crystal  space group  functional  result
RbKPb2Bi2  Imm2  r2SCAN+rVV10  energy above the convex hull 8 meV per atom; energy of cohesion 2.54 eV/atom; density of states at the Fermi level 0.20 per eV per atom; γ_band 2.76 mJ/(mol K²); density 7.24 g/cm^3; ΔEf with SOC -0.375 eV/atom
Ga5Zn3Ba4  P-6m2, hexagonal  DFT (r2SCAN)  energy above the convex hull 30 meV per atom; energy of cohesion 2.66 eV/atom; density of states at the Fermi level 0.53 per eV per atom; γ_band 15.0 mJ/(mol K²); density 5.28 g/cm^3
In2Y5Ge  I4/mcm, tetragonal  DFT (r2SCAN)  energy above the convex hull 105 meV per atom; energy of cohesion 4.23 eV/atom; density of states at the Fermi level 0.76 per eV per atom; γ_band 14.24 mJ/(mol K²); density 5.59 g/cm^3
AgKCsBr4  Cmcm, orthorhombic  r2SCAN+rVV10  energy above the convex hull 61 meV per atom; energy of cohesion 2.83 eV/atom; density of states at the Fermi level 0.40 per eV per atom; γ_band 6.65 mJ/(mol K²); density 4.13 g/cm^3
Zn4La3Sr  P4/mmm, tetragonal  DFT (r2SCAN)  energy above the convex hull 30 meV per atom; energy of cohesion 2.72 eV/atom; density of states at the Fermi level 0.71 per eV per atom; γ_band 13.36 mJ/(mol K²); density 5.87 g/cm^3
Ru3V2Zr  P4/mmm, tetragonal  DFT (r2SCAN)  energy above the convex hull 64 meV per atom; energy of cohesion 6.05 eV/atom; density of states at the Fermi level 0.77 per eV per atom; γ_band 10.86 mJ/(mol K²); density 9.31 g/cm^3
Sn4Ru  I4/mmm, tetragonal  DFT (r2SCAN)  energy above the convex hull 81 meV per atom; energy of cohesion 3.90 eV/atom; density of states at the Fermi level 0.44 per eV per atom; γ_band 5.20 mJ/(mol K²); density 7.93 g/cm^3; ΔEf with SOC -0.027 eV/atom
Al5PtNiLa  Imm2, orthorhombic  DFT (r2SCAN)  energy above the convex hull 11 meV per atom; energy of cohesion 4.83 eV/atom; density of states at the Fermi level 0.29 per eV per atom; γ_band 5.44 mJ/(mol K²); density 6.13 g/cm^3; ΔEf with SOC -0.796 eV/atom
La8SiAs5  I-4, tetragonal  r2SCAN+rVV10  energy above the convex hull 16 meV per atom; energy of cohesion 5.28 eV/atom; density of states at the Fermi level 1.03 per eV per atom; γ_band 34.0 mJ/(mol K²); density 6.46 g/cm^3
RhPdSn6  C2/m  DFT (r2SCAN)  energy above the convex hull 84 meV per atom; energy of cohesion 3.83 eV/atom; density of states at the Fermi level 0.27 per eV per atom; γ_band 5.20 mJ/(mol K²); density 7.98 g/cm^3; ΔEf with SOC -0.189 eV/atom
ThAg3Br2Cl6  C2/m, monoclinic  r2SCAN+rVV10  energy above the convex hull 66 meV per atom; energy of cohesion 3.55 eV/atom; density of states at the Fermi level 0.55 per eV per atom; γ_band 15.5 mJ/(mol K²); density 4.86 g/cm^3; ΔEf with SOC -1.321 eV/atom
Cu2K2RbCl6  C2/m, monoclinic  r2SCAN+U+rVV10  energy above the convex hull 74 meV per atom; density of states at the Fermi level 0.42 per eV per atom; γ_band 10.8 mJ/(mol K²); density 2.64 g/cm^3
AlFeSc2  P4/mmm, tetragonal  DFT (r2SCAN)  energy above the convex hull 78 meV per atom; energy of cohesion 4.32 eV/atom; density of states at the Fermi level 0.75 per eV per atom; γ_band 7.08 mJ/(mol K²); density 3.96 g/cm^3
Zr6SiAs2  P-62m, hexagonal  DFT (r2SCAN)  energy above the convex hull 0.0 meV per atom; energy of cohesion 5.93 eV/atom; density of states at the Fermi level 0.28 per eV per atom; γ_band 5.94 mJ/(mol K²); density 6.74 g/cm^3
Zn3Au2Pu  P6/mmm, hexagonal  DFT (r2SCAN)  energy above the convex hull 0.0 meV per atom; energy of cohesion 2.83 eV/atom; density of states at the Fermi level 1.04 per eV per atom; γ_band 14.64 mJ/(mol K²); density 12.45 g/cm^3; ΔEf with SOC -0.416 eV/atom
RhNb  Amm2, orthorhombic  DFT (r2SCAN)  energy above the convex hull 25 meV per atom; energy of cohesion 6.36 eV/atom; density of states at the Fermi level 0.60 per eV per atom; γ_band 2.82 mJ/(mol K²); density 10.31 g/cm^3